Computed values

[r2SCAN] AuAgMgSr (space group R3m): interband ε2 (0.5 eV) = 51, interband ε2 (0.75 eV) = 34, interband ε2 (1 eV) = 23, interband ε2 (1.25 eV) = 17, interband ε2 (1.5 eV) = 10, interband ε2 (2 eV) = 8.0
[r2SCAN] Nb2EuO6 (space group Pnma): theoretical least direct gap = 0.10 eV
[r²SCAN+rVV10] AgGaSe2 (110)/AgAlSe2 (110) interface, coincidence cell 3 (remark: this method missed its lab check): valence offset (film less substrate) = 0.26 eV, conduction offset (film less substrate) = -0.69 eV
[r2SCAN] Al9Zn4Y11 (space group Cmmm): states at the Fermi level per eV per atom of its element (Y 4d) = 0.77, states at the Fermi level per eV per atom of its element (Zn 3d) = 0.019, states at the Fermi level per eV per atom of its element (Al 3p) = 0.22
[r²SCAN+U] MoCsF6 (space group Immm): distance to the valence top of the other spin = 2.99 eV
[PET-OMat-S (machine-learned potential)] BaSrEuBi2 (space group P2/m), 1 + 1 superlattice: volume = 42.8 Å³/atom
[HSE06] NiTiZr2 (space group P4/mmm): formation energy = -0.12 eV/atom
[HSE06 with spin–orbit coupling] GaCdSbSe (space group R3m): undoped conductivity over relaxation time (600 K) = 0.0014 ×10¹⁸ per Ω m s, undoped conductivity over relaxation time (900 K) = 0.029 ×10¹⁸ per Ω m s
[r2SCAN] sodium aluminum hydroxycarbonate (space group Imma): mean on site force constant (Na) = 49 N/m, mean on site force constant (Al) = 364 N/m, mean on site force constant (H) = 253 N/m, mean on site force constant (C) = 912 N/m, mean on site force constant (O) = 425 N/m
[r2SCAN] Heusler FeCo2Ge: log moment slope with log volume = 0.23, hydrostatic bulk modulus = 210 GPa
[HSE06] zinc-blende cadmium monosulfide, Mo interstitial defect (Mo_i) (remark: further charges may be stable): relaxation energy (electron capture at charge +3) = 0.54 eV, emission width at 300 K (electron capture at charge +3) = 0.41 eV
[r2SCAN] PtRhHfSc (space group F-43m): mean interband ε2 from 800 to 2500 nm = 12
[r2SCAN] La2IrAg (space group P21/m), 193Ir Mössbauer spectrum: isomer shift against Ir metal (Ir) = 2.77 mm/s
[r2SCAN] CaRhIn (space group Pnma): electron phonon coupling lambda = 0.32, three lowest branches share of lambda = 24 %, superconducting temperature = 0.00 K, superconducting temperature anisotropic = 0.00 K, Sommerfeld coefficient with phonon enhancement = 4.9 mJ/(K² mol of formula units), states of both spins at Fermi level = 0.52 per eV per atom
[r2SCAN] SnMoO4 (space group I41md), (101) surface, ending in half a plane of O over Sn: work function = 4.35 eV
[r²SCAN+rVV10] hexagonal MoTe2 (0001)/AlF3 (0001) stack: work of separation = 0.169 J/m², shortest distance across = 3.15 Å, interface dipole = -0.142 eV